Computed values

1. hexagonal In2Eu (space group P63/mmc, hexagonal): r2SCAN+U average spin moment per Eu atom including induced moments 7.03 μ_B
2. tetragonal PtCoLa2N (space group P4/mmm, tetragonal): DFT-r2SCAN average spin moment per Co atom including induced moments 1.33 μ_B
3. O'3-sodium nickel oxide: r2SCAN+U average spin moment per Ni atom including induced moments 1 μ_B
4. rhombohedral NiCs4As2 (space group R-3m, rhombohedral): r2SCAN+rVV10 average spin moment per Ni atom including induced moments 2 μ_B
5. orthorhombic In5Co2Ca (space group Immm, orthorhombic): DFT-r2SCAN average spin moment per Co atom including induced moments 0.90 μ_B
6. monoclinic FeNiS4 (space group P21/c, monoclinic): DFT-r2SCAN average spin moment per Ni atom including induced moments 1.79 μ_B
7. cubic FeMgBa2O6 (space group Fm-3m, cubic): DFT-r2SCAN average spin moment per Fe atom including induced moments 3.99 μ_B
8. orthorhombic MnPb3Br8 (space group C222, orthorhombic): r2SCAN+U+rVV10 average spin moment per Mn atom including induced moments 5 μ_B
9. triclinic CoH10P4O16 (space group P-1, triclinic): r2SCAN+U+rVV10 average spin moment per Co atom including induced moments 3 μ_B
10. cubic ScMnBa2O6 (space group Fm-3m, cubic): DFT-r2SCAN average spin moment per Mn atom including induced moments 3.94 μ_B
11. Nb5VSn2 (space group P-4m2): DFT-r2SCAN average spin moment per V atom including induced moments 2 μ_B
12. triclinic CoAgF6 (space group P-1, triclinic): r2SCAN+U+rVV10 average spin moment per Co atom including induced moments 4 μ_B
13. triclinic Ni2CaO4 (space group P-1, triclinic): r2SCAN+U average spin moment per Ni atom including induced moments 1 μ_B
14. pseudobrookite cobalt dititanate: r2SCAN+U average spin moment per Co atom including induced moments 3 μ_B
15. monoclinic CrNa2Cl4 (space group P21/c, monoclinic): r2SCAN+U average spin moment per Cr atom including induced moments 4 μ_B
16. triclinic SnNiOS (space group P-1, triclinic): DFT-r2SCAN (remark: Some of its fitted couplings may be false, so none of these values can be relied on) average spin moment per Ni atom including induced moments 1.8 μ_B